First-principles data

Calculations on Ru2Sc3Y in P4/mmm, tetragonal with r2SCAN meta-GGA yield a theoretical bandgap energy of 0.0 eV.
Calculations on CsKLiBr3 in Cmcm with r²SCAN+rVV10 yield an electron density-of-states effective mass of 0.39 m_0, a 300 K effective density of conduction-band states NC of 6.1e+18 cm⁻³, an energy separation between the two lowest conduction bands of 0.87 eV, a hole effective mass mp* of 3.7 m_0, a DOS effective mass m*_DOS (holes) of 4.8 m_0 and an effective density of states in the valence band at 300 K of 2.6e+20 cm⁻³.
With r²SCAN with spin–orbit coupling, we obtain for electron transport in NbAlO4 in C2/m, monoclinic a (S²σ/τ)_max at T = 300 K of 7.5 ×10¹⁰ W/(m K² s), a (S²σ/τ)_max at T = 600 K of 18 ×10¹⁰ W/(m K² s) and a (S²σ/τ)_max at T = 900 K of 24 ×10¹⁰ W/(m K² s).
With r²SCAN+rVV10, we obtain for PdTe2 in C2/m, monoclinic a Bader volume averaged over Pd sites of 18.6 Å3 and a Bader volume averaged over Te sites of 28.4 Å3.